{"compound": "Ba2Ag2AsP", "space_group": "P-6m2, no. 187", "method": "r²SCAN+rVV10 and r²SCAN", "maximum squared thickness-shear coupling factor [%]": 0.0, "maximum e31,f of a clamped film [C/m2]": 0.05, "maximum piezoelectric energy-harvesting figure of merit (FOM) [GPa]": 0.02}
{"compound": "BaRh4As12", "space_group": "Im-3, no. 204", "method": "r2SCAN", "ħω_p (intraband, unscreened) [eV]": 2.26, "energy of the lowest-lying plasmon [eV]": 18.42, "solar-weighted absorptance of an optically thick sample [%]": 55, "luminous transmittance T_lum for a 10 nm thin film [%]": 22, "mean imaginary part of the interband dielectric function from 800 to 2500 nm": 14}
{"compound": "GeSi7", "space_group": "R-3m, no. 166", "system": "+2.4% biaxial strain in the (0001) plane", "method": "r2SCAN", "DOS near EF (about ±0.2 eV) [states/eV per atom]": 0.426, "energy difference ΔE with respect to the unstrained lattice [meV/atom]": 12.66, "mean in-plane stress σ∥ (positive = tensile) [GPa]": 3.748}
{"compound": "KYHgS3", "space_group": "Cmcm, no. 63", "method": "r²SCAN+rVV10", "CBM effective mass [m_e]": 0.37}